Ti3Cu2AgS8 in R-3m / HISS+SOC / cell volume (hexagonal axes, Z = 3) 772.7 Å³
In2 Se2 Te1 in C2 / r2SCAN+rVV10 / conventional cell volume 277.2 Å³ / number of formula units Z 2 / volume per atom 27.72 Å³